Simulation summary

formula	space group	theory	remark	result
tetragonal InAl₂PAs₂	I4̄m2	DFT (LDA)	-	wavenumber of the lowest-lying optical phonon at the Brillouin zone centre (negative if imaginary) 64.66 1/cm
double perovskite cesium sodium scandium chloride	-	r²SCAN+rVV10	-	formation energy per atom -2.48 eV/atom
hexagonal zirconium dialuminide (ZrAl₂)	P6/mmm	SCAN	-	Fermi velocity averaged over the Fermi surface 6.660 10⁵ m/s
InP with 1.2×10¹⁵ cm⁻³ Zn at +0.56% strain	-	VASP (r²SCAN)	the next with an even envelope	energy gap to the next level 26.0 meV
NaAuS	Fddd	DFT (PBE)	-	bulk modulus B 34 GPa
L12 NbIr₃	-	DFT (LDA)	-	elastic stiffness c44 278.4 GPa; Hill-averaged Poisson ratio 0.239; longitudinal wave speed c_L in a polycrystal 5.893 km/s; polycrystalline shear wave velocity 3.450 km/s; Debye temperature from elastic constants 468.5 K
orthorhombic K₂NiP₂ (potassium nickel phosphide)	Cmcm	r²SCAN+rVV10	-	lowest zone-center optical phonon frequency 88 1/cm; frequency of the highest optical mode at the Γ point (LO–TO splitting included) 503 1/cm
CsPdH3	P63/mmc	DFT (r2SCAN)	-	magnetization M 0.00 Bohr magnetons per atom